| crystal | space group | system | method | remark | result | experimental value |
|---|---|---|---|---|---|---|
| HgI2/ZrNCl heterobilayer | - | - | r2SCAN+rVV10 with HSE06 band edges | this method failed a lab check: barrier for holes | hole barrier from the lower sheet into the upper -0.935 eV | - |
| Ge3O11Pb5 | P-6 | - | DFT (r2SCAN) | - | energy above hull 1 meV/atom; cohesive energy 4.56 eV/atom; density 7.32 g/cm³; formation energy with spin-orbit coupling -1.485 eV/atom | Ge3O11Pb5 (trigonal, P3): density 7.33 g/cm³ (single crystal, bulk density) |
| Cs3Tl2AgBr9 | P-3m1 | - | r2SCAN+rVV10 | - | plasma frequency 2.01 eV; rms Fermi velocity 7.72 ×10⁵ m/s; resistivity times mean free path 95.8 ×10⁻¹⁶ Ω m²; lowest plasma frequency 1.71 eV; highest plasma frequency 2.15 eV; resistivity times mean free path along best axis 83.0 ×10⁻¹⁶ Ω m² | - |
| Eu3O12Sb5 | I-43m | Mössbauer signal from 151Eu nuclei | DFT (r2SCAN) | - | isomer shift against EuF3 (Eu) 1.2 mm/s | - |
| I2Te2Th | C2/m | - | r2SCAN+rVV10 | - | mean phonon frequency (Th) 97 cm-1; mean phonon frequency (Te) 95 cm-1; mean phonon frequency (I) 81 cm-1 | - |
| Tl2CdGeTe4 | I-42m | - | HSE06 + SOC | - | undoped conductivity over relaxation time (a, 300 K) 2.5e-05 ×10¹⁸ per Ω m s; undoped conductivity over relaxation time (a, 600 K) 0.022 ×10¹⁸ per Ω m s; undoped conductivity over relaxation time (a, 900 K) 0.26 ×10¹⁸ per Ω m s; undoped conductivity over relaxation time (c, 300 K) 1.3e-05 ×10¹⁸ per Ω m s; undoped conductivity over relaxation time (c, 600 K) 0.012 ×10¹⁸ per Ω m s; undoped conductivity over relaxation time (c, 900 K) 0.16 ×10¹⁸ per Ω m s | - |
| LaMg2N4Nb | Pmn2_1 | 600 K | DFT (r2SCAN) | - | cubic forces at classical thermal displacements percent of harmonic 21; four phonon percent of heat carrying phonons scattering 6; tunnelling percent of conductivity 8 | - |
| eta-Ni3Ti | P6_3/mmc | free carriers (electrons) | r2SCAN + SOC | The undoped crystal's own electrons and holes change the coefficient by 10 μV/K or more up to 10²¹ per cm³ at 300 K, up to 10²¹ at 600 K and up to 10²¹ at 900 K, and the second set's often at heavier doping and lower temperature too. Those values, of which some even have their sign reversed, hang on the overlap, and on giving electrons and holes the same relaxation time | highest power factor over relaxation time (600 K) 0.042 ×10¹⁰ W/(m K² s) | - |